Computed values

PBEsol predicts that MgHg3S4 in I-42m has a minimum optical phonon frequency ω_min at the Γ point (imaginary modes negative) of 27.57 1/cm, a direction-averaged lattice contribution to the thermal conductivity at 300 K of 1.040 W/mK, a κ_ph(300 K) perpendicular to the c axis of 1.061 W/mK and an average lattice thermal conductivity of the isotopically pure crystal at 300 K of 1.047 W/mK.
LDA predicts that MgZrRhZn in F-43m has a minimum optical phonon frequency ω_min at the Γ point (imaginary modes negative) of 105.6 1/cm.
PBEsol predicts that SnPbGe2 in Pmc21 (+0.8% biaxial strain parallel to (001)) has a minimum optical phonon frequency ω_min at the Γ point (imaginary modes negative) of 25.04 1/cm.
PET-OMat-S (machine-learned potential) predicts that LiNbPtZn in F-43m has a minimum optical phonon frequency ω_min at the Γ point (imaginary modes negative) of 170.1 1/cm, a direction-averaged lattice contribution to the thermal conductivity at 300 K of 12.40 W/mK and an average lattice thermal conductivity of the isotopically pure crystal at 300 K of 12.86 W/mK.